{"formula": "Tl6SCl4", "sg": "P4/mnc", "xc": "r2SCAN+rVV10", "average phonon frequency of the Tl atoms [cm⁻¹]": 46, "average phonon frequency of the S atoms [cm⁻¹]": 190, "average phonon frequency of the Cl atoms [cm⁻¹]": 108}